| Formula | Space group | Case | Functional | Remark | Result |
|---|---|---|---|---|---|
| IrSrF6 | Fm-3m, cubic | - | DFT (r2SCAN) | - | Sr-site Vzz -3.41 ×10²¹ V/m²; Sr quadrupolar asymmetry parameter ηQ 0.00; Sr NQCC (absolute value) 25.2 MHz; highest NQR transition frequency for Sr 4.20 MHz; F-site Vzz 18.2 ×10²¹ V/m²; F quadrupolar asymmetry parameter ηQ 0.00 |
| Sr2MnAlO5 | Ima2 | - | r²SCAN+U | - | mean force-constant self-term for Sr 137 N/m; mean force-constant self-term for Mn 284 N/m; mean force-constant self-term for Al 452 N/m; mean force-constant self-term for O 196 N/m |
| interface between a-Si0.6Sc0.4O1.8 and Si | - | - | dielectric-dependent PBE0 | a learned potential made the glass; this method failed its lab check | calculated insulator band gap 7.853 eV |
| SrAl2Te2Se2 | Cccm | - | r²SCAN+rVV10 | - | B/G 2.08; longitudinal speed of sound 3.39 km/s; transverse sound velocity 1.83 km/s; vm 2.05 km/s; Debye characteristic temperature 196 K; minimum phonon thermal conductivity 0.41 W/(m K) |
| VIn2ZnO6 | P1, triclinic | at 600 K | r²SCAN+U | - | frequency ω at which the normalized cumulative κL reaches 50% 52 1/cm; frequency ω at which the normalized cumulative κL reaches 90% 155 1/cm |
| C12H10O12Pb3 | C2/c, monoclinic | - | r²SCAN+rVV10 | - | layer exfoliation energy 26.6 meV/Å^2; exfoliation energy per atom 28 meV per atom; monolayer IP 6.18 eV |
| Pr7Li8Ge10 | Cmmm, orthorhombic | - | DFT (r2SCAN) | - | elastic stiffness C11 103 GPa; elastic stiffness C12 24.2 GPa; elastic stiffness C13 43.6 GPa; elastic stiffness C22 146 GPa; elastic stiffness C23 27.0 GPa; elastic stiffness C33 131 GPa |
| In3Pd2Dy3 | Cmcm, orthorhombic | - | r²SCAN+rVV10 | - | cell volume per atom 23.1 Å^3/atom |
| Zr7Mg16BiO32 | P2/m, monoclinic | - | DFT (r2SCAN) | - | ρ 3.98 g/cc; E_hull (compound itself excluded from the hull) 104 meV per atom; cohesive energy 5.92 eV atom⁻¹ |
| C20H14CuN10O14S4 | P-1 | - | r²SCAN+rVV10 | - | electron effective mass at 10° from [01−1] 9.9 m0; effective mass of electrons at an angle of 6° to the crystallographic a axis 50 m0 |
| C3H12BN | R3m, rhombohedral | - | HSE06+D3(BJ) | doubtful | mh* (harmonic average over directions) 3.307 m0 |
| ZnTi2B2 | Cmmm, orthorhombic | - | DFT (r2SCAN) | - | real relative permittivity (n² − k²) at 633 nm 5.4; imaginary part of the relative permittivity at 633 nm 18 |
| C8H12F6N4O6S2Zn | P-1 | - | r²SCAN+rVV10 | - | modulus of rigidity 5.1 GPa; Young's modulus E 13.2 GPa; Poisson's ratio σ 0.31; ρ 2.01 g/cc; bulk modulus 9.9 GPa; AU 2.7 |
| P21/c La2SiO5(010) on R-3m KSmS2(10-14) | - | - | r²SCAN+rVV10 with HSE06 band edges | 4f levels left out | valence band offset Ev(La2SiO5) − Ev(KSmS2) -1.62 eV; conduction band offset Ec(La2SiO5) − Ec(KSmS2) 1.54 eV |
| Dy5Ge3C | P63/mcm | - | DFT (r2SCAN) | - | bare Drude plasma energy 1.91 eV; minimum unscreened ħω_p over polarizations 1.11 eV; energy of the lowest plasmon mode 15.40 eV; solar-weighted absorptance of an optically thick sample 53 %; visible light transmission (VLT) through a 10 nm film 29 %; spectral extent of optical hyperbolicity 0.00 eV |
| Cu7Co | Fm-3m, cubic | - | DFT (r2SCAN) | - | cell volume per atom 11.5 Å^3/atom |
| ScLuSe2 | P4/mmm, tetragonal | - | DFT (PBEsol) | - | cell volume per atom 20.6 Å^3/atom |
| Y2IrPdAl4 | Amm2 | - | DFT (r2SCAN) | - | maximum ρλ over the transport axes 22.7 ×10⁻¹⁶ Ω m² |
| Ni5SrSi2 | Immm, orthorhombic | - | DFT (r2SCAN) | - | absorption cross section per unit volume of a small sphere in water from 400 to 700 nm 22 μm²/μm³; absorption cross section per unit volume of a small sphere in water from 700 to 1350 nm 5.0 μm²/μm³ |
| Sr3As2 | Pnma, orthorhombic | - | r²SCAN+rVV10 | - | first-order pressure coefficient of the electronic gap 45.6 meV/GPa; calculated volumetric deformation potential of the energy gap -1.78 eV; calculated hydrostatic deformation potential of the lowest direct gap (dE/d ln V) -1.78 eV; bulk modulus 39.0 GPa |
| AlGaNi4Mn2 | P4/mmm, tetragonal | (1 0 0) facet, MnNi2Ga termination above MnNi2Al | DFT (r2SCAN) | - | vacuum work function 4.60 eV |
| K2NpPuO6 | Fm-3m | - | DFT (r2SCAN) | - | conduction-band density-of-states effective mass 4.4 m0; conduction-band effective DOS at room temperature 2.3e+20 per cm³; spacing of the two lowest conduction bands in the spin channel of the CBM 0.03 eV; hole eff. mass 28 m0; valence band DOS mass 15 m0; valence-band effective DOS at room temperature 1.4e+21 per cm³ |
| V5Te8 | C2/m, monoclinic | - | r²SCAN+DMFT at 600 K with a fixed double counting, paramagnetic | - | DMFT-calculated electronic gap of the paramagnet 0.0 eV; equal-time local moment from DMFT 2.677 μ_B; long-lived local magnetic moment (DMFT) 2.31 μ_B |
| melt-quenched amorphous Si0.53B0.22Ca0.18Y0.07O1.02N0.44 | - | - | r²SCAN+rVV10 | a learned potential made the glass | harmonic vibrational heat capacity per unit mass at 100 K 0.247 J g⁻¹ K⁻¹; harmonic vibrational heat capacity per unit mass at 150 K 0.390 J g⁻¹ K⁻¹; harmonic vibrational heat capacity per unit mass at 200 K 0.511 J g⁻¹ K⁻¹; harmonic vibrational heat capacity per unit mass at 250 K 0.612 J g⁻¹ K⁻¹; harmonic vibrational heat capacity per unit mass at room temperature 0.695 J g⁻¹ K⁻¹; harmonic vibrational heat capacity per unit mass at 400 K 0.822 J g⁻¹ K⁻¹ |
| SnRb2Cl6 | Fm-3m, cubic | (3 3 1) facet, 2 Cl (out of RbCl3) termination above RbCl (out of RbCl3) and Sn, from the bulk band edges | r²SCAN+rVV10 | - | surface electron affinity χ 4.65 eV |
| Ru3Ir4Co | Amm2 | +3% uniaxial strain along [100] | DFT (r2SCAN) | - | cell volume per atom 13.7 Å^3/atom |
| Ta3Mn3C | I41md | - | DFT (r2SCAN) | - | total spin mag. moment incl. SO coupling 2.27 μB per formula unit |
| Cu5Pt4Co | P-1, triclinic | - | DFT (r2SCAN) | - | cobalt 3d density of states at the Fermi energy per eV per cobalt atom 0.87; platinum 5d density of states at the Fermi energy per eV per platinum atom 0.57; copper 3d density of states at the Fermi energy per eV per copper atom 0.20 |
| Eu2BrClF2 | P4mm, tetragonal | at 600 K | DFT (r2SCAN) | - | cubic-to-harmonic force ratio in percent at classical thermal displacements 28; 4ph percentage of the scattering rate of heat-carrying modes 17; coherence contribution to lattice thermal conductivity in percent 15 |
| In2Sr2O5 | C2/m, monoclinic | at 300 K | DFT (r2SCAN) | - | frequency at which the normalised accumulated lattice thermal conductivity for 100 nm crystallites reaches 50% 79 1/cm; frequency at which the normalised accumulated lattice thermal conductivity for 100 nm crystallites reaches 90% 204 1/cm |
| InZrIr2 | I4/mmm, tetragonal | - | DFT (r2SCAN) | - | bandgap calculated with spin–orbit coupling (SOC) 0.00 eV |
| GdFe3(BO3)4 | R32 | - | r²SCANh | - | calculated energy gap 3.25 eV |